| Compound | Symmetry | Functional | Electron m* at 3° relative to [101] [m_e] | Electron effective mass along the b axis [m_e] | Electron m* at 3° relative to [10−1] [m_e] |
|---|---|---|---|---|---|
| Sr2AcPaAs4 | P2/m, #10 | r2SCAN+rVV10 | 0.36 | 0.43 | 1.9 |